HfSi2N4 in Pm
functional: GFN1-xTB (tight binding)
volume of the conventional unit cell: 180.6 Å³
number of formula units Z: 2